Compound  Space group  Case  Functional  Remark  Result
WMo2Ge6  Fmmm  (001) surface, 14.0 Å film  r2SCAN+rVV10  doubtful: it includes the strain energy of another functional's geometry  surface energy 2.1 J/m2
FeCuO  P4/nmm  -  r²SCAN  metallic, and in good metals electrons carry most of the heat  bulk over shear modulus 2.87; longitudinal sound speed 5.90 km/s; transverse sound speed 2.88 km/s; mean sound speed 3.23 km/s; Debye temperature 443 K; minimum lattice thermal conductivity 1.4 W/(m K)
Al6AgCu5  P2/m  -  r²SCAN  -  unscreened plasma energy of free electrons 5.93 eV; least unscreened plasma energy over polarisations 5.63 eV; lowest plasmon 16.39 eV; plasmonic quality −ε1/ε2 at 633 nm 0.33; sunlight absorbed by an opaque piece 28 %; daylight through a 10 nm film 10 %
RbTlPdF3Br  Pm  +2% biaxial strain in the (001) plane, other dimensions held  mBEEF  -  calculated band gap 2.0 eV
C7H5Cl5OTi  P-1  -  r2SCAN+rVV10  -  electron mass (at 25° from b) 4.9 m_e; electron mass (at 18° from the normal to the bc plane) 13 m_e; electron mass (at 14° from c) 34 m_e
InIr3B  Pm-3m  -  r²SCAN  -  reflectance (450 nm) 50 %; reflectance (550 nm) 58 %; reflectance (633 nm) 49 %; reflectance (650 nm) 50 %
ZnNiCa2  Amm2  -  r²SCAN  -  volume 24 Å³/atom
GaV3  P4/mmm  -  r²SCAN  -  reflectance (450 nm) 55 %; reflectance (550 nm) 57 %; reflectance (633 nm) 58 %; reflectance (650 nm) 59 %
CaZn2Al  Cmcm  -  r²SCAN  -  elastic constant (C44) 40.9 GPa; elastic constant (C55) 52.8 GPa; elastic constant (C66) 35.4 GPa
Sr2CaSnS4  P2/m  -  r2SCAN+rVV10  -  distance to the next valence band 1.42 eV
chopinite Mg3P2O8  P2_1/c  negative charge carriers (e⁻)  HSE06+SOC  -  highest power factor over relaxation time (300 K) 2.8 ×10¹⁰ W/(m K² s); highest power factor over relaxation time (600 K) 8.0 ×10¹⁰ W/(m K² s); highest power factor over relaxation time (900 K) 15 ×10¹⁰ W/(m K² s)
orthorhombic GaScSr2O5  -  -  r²SCAN  -  rms displacement at 298 K (Ga, a) 0.062 Å; rms displacement at 298 K (Ga, b) 0.070 Å; rms displacement at 298 K (Ga, c) 0.073 Å; rms displacement at 298 K (O, a) 0.088 Å; rms displacement at 298 K (O, b) 0.086 Å; rms displacement at 298 K (O, c) 0.099 Å
CrNb5  Cmmm  -  r²SCAN  -  density 8.427 g/cm³; mean distance to the nearest neighbour 2.689 Å; lattice constant a 4.704 Å; lattice constant b 13.35 Å; lattice constant c 3.241 Å; mean distance from the Cr site to its 8 nearest neighbours 2.747 Å
2H-VTe2  P6_3/mmc  -  r2SCAN+rVV10  -  sizes of spin moments (with spin-orbit coupling, V) 1.37 μB
CdMgTe2  Pm  -  r2SCAN+rVV10 and r2SCAN  -  largest shear thickness coupling k2 0.3 %; largest clamped film e31f 0.07 C/m²; largest harvesting figure 0.08 GPa
Zr2HfCa3N6  C2/m  -  r²SCAN  -  formation energy -1.8 eV/atom
V3Br8  R-3m  -  HSE06  -  sizes of the largest moments within atomic spheres (V) 2.48 μB
CaSr2BaSe3S  Pm  -  PET-OMat-S (machine-learned potential)  -  shear modulus (Hill average) 26.55 GPa; Young's modulus (Hill average) 65.79 GPa; highest zone-centre vibration of the computed cell 213.3 cm⁻¹; energy of mixing from BaSr2CaSe4 and BaSr2CaS4 in the P2/m structure 10.86 meV/atom; Poisson's ratio (Hill average) 0.239; longitudinal speed of sound in a polycrystal 4.305 km/s
Ta3Sc5B4C6  P3m1  -  r²SCAN  -  volume 11 Å³/atom
low quartz (SiO2)  -  C(Si)-Sn(Si)  r²SCAN  -  binding energy (positive if they attract) (C_Si(+1) + Sn_Si(0) → C_Si–Sn_Si(+1)) 0.57 eV; binding energy (positive if they attract) (C_Si(0) + Sn_Si(0) → C_Si–Sn_Si(0)) 0.56 eV
NiNa2O2  Cmc2_1  Ga(Ni), 1 in 6  r²SCAN  -  net spin moment of the cell 1 μB; largest spin moment on one atom 0.501 μB
Ba8RhAu3  C222  -  r²SCAN  -  states at the Fermi level 0.55 per eV per atom
Ti2PuNa3Te6  C2/m  -  r2SCAN+rVV10  -  nearest neighbours (Ti–Te) 2.85 Å; nearest neighbours (Na–Te) 3.07 Å; nearest neighbours (Pu–Te) 3.09 Å
Hf3Zr2S4Se6  -  Bi substituting for Hf (next to 6 Se) in a sheet, 1 in 6  r²SCAN  doubtful: the moment doesn't fit the electron count, so bands are partly filled on this k-mesh  net spin moment of the cell 0.667 μB; largest spin moment on one atom 0.108 μB
β-Ga2O3 (100) contacted by TaPd3  -  -  r2SCAN with HSE06 band edges  this method failed its lab check  electron barrier 0.62 eV; hole barrier 3.56 eV
InMg2AgS4  I-42m  V(Ag)  r2SCAN with HSE06 band edges  further charges may be stable  unpaired electrons (charge +1) 0.00; unpaired electrons (charge 0) 1; unpaired electrons (charge -1) 0.00
melt-quenched amorphous Si0.554N0.446:H (35 at.% H, 2.274 g/cm3)  -  -  r2SCAN+rVV10  a learned potential made the glass  electronic dielectric constant 4.25; static dielectric constant 6.83
HfAgPO5  C2/c  -  HSE06  -  calculated band gap 4.6 eV
Mg3HgTe4  I-42m  -  r²SCAN  -  bulk modulus 38 GPa
Ti3Cu3O  Fd-3m  -  r2SCAN, with independent particles  -  film's extinction coefficient k at 193 nm 1.92; film's refractive index n at 193 nm 1.04; thickness for an optical density of 3 at 193 nm 59 nm
K3IrC6N6  Pbcn  -  r²SCAN  -  hole mass (along a) 5.0 m_e; hole mass (along b) 7.5 m_e; hole mass (along c) 46 m_e
face-centered cubic platinum (111)/cubic potassium chloride (100) contact, coincidence cell 2  -  -  r2SCAN+rVV10 with HSE06 band edges  this method failed a lab check: a barrier's change between two metals on one substrate  electron barrier 3.64 eV; hole barrier 2.95 eV